formula; symmetry; method; cohesive energy with SOC [eV/atom]
Na4WO2N2; No. 2; r²SCAN; 4.32
Na2LaIrO6; P21/c; r²SCAN; 4.72
HfTiP; No. 62; r²SCAN; 5.90
NaPtIrO4; Imma; r²SCAN; 4.42